Calculated properties

Formula  Space group  Method  Result  experiment
CrO₂ (chromium oxide)  P4₁2₁2, tetragonal  r²SCAN+U  crystal density 3.05 g cm⁻³; energy above the convex hull of competing phases 281 meV/atom; DOS at EF 0.09 per eV per atom  CrO2 (rutile, P42/mnm): density 4.83 g/cm³
CsCl-type KBr  -  r²SCAN+rVV10  crystal density 3.25 g cm⁻³; energy above the convex hull of competing phases 33 meV/atom; atomization energy per atom 3.15 eV/atom  KBr (NaCl structure, Fm-3m): cohesive energy 2.94 eV per atom; KBr (rocksalt, Fm-3m): density 2.75 g/cm³
Cs₆HgSe₄ (cesium mercury selenide)  P6₃mc, hexagonal  r²SCAN+rVV10  crystal density 4.79 g cm⁻³; energy above the convex hull of competing phases -23 meV/atom; atomization energy per atom 2.69 eV/atom  -
SrIr₂P₂ (strontium iridium phosphide)  P3₁21, trigonal  r2SCAN  crystal density 9.55 g cm⁻³; energy above the convex hull of competing phases -101 meV/atom; atomization energy per atom 5.59 eV/atom  -
Ta3Nb2B6  Amm2  PBE  crystal density 11.09 g cm⁻³; energy above the convex hull of competing phases 0 meV/atom; atomization energy per atom 7.70 eV/atom; DOS at EF 0.26 per eV per atom  -
Cs₃CoF₆ (cesium cobalt fluoride)  P-1, triclinic  r²SCAN+U  crystal density 4.67 g cm⁻³  -
KPdP (potassium palladium phosphide)  P4/mmm, tetragonal  r2SCAN  crystal density 2.98 g cm⁻³; atomization energy per atom 3.29 eV/atom; DOS at EF 0.346 per eV per atom  -
Rb₃Mn₂Pd₂F₁₂ (rubidium manganese palladium fluoride)  Pmm2, orthorhombic  r²SCAN+U  crystal density 4.56 g cm⁻³  -
Mn₃RuN (manganese ruthenium nitride)  Pm-3m, cubic  r2SCAN  crystal density 7.71 g cm⁻³; energy above the convex hull of competing phases 52 meV/atom; atomization energy per atom 4.46 eV/atom; DOS at EF 0.48 per eV per atom  -
Y-U-Ir compound Y₄UIr  P4/mcc, tetragonal  PBE  crystal density 7.86 g cm⁻³; energy above the convex hull of competing phases 242 meV/atom; atomization energy per atom 5.20 eV/atom; DOS at EF 1.84 per eV per atom  -
Li₂CO₃  C2, monoclinic  r²SCAN+rVV10  crystal density 2.15 g cm⁻³; energy above the convex hull of competing phases -232 meV/atom; atomization energy per atom 5.30 eV/atom  Li2CO3 (monoclinic, C2/c): density 2.11 g/cm³ (298 K)
Hg-Cd compound Hg₂Cd  I4/mmm, tetragonal  r2SCAN  crystal density 11.92 g cm⁻³; energy above the convex hull of competing phases 8 meV/atom; atomization energy per atom 0.66 eV/atom; DOS at EF 0.28 per eV per atom  -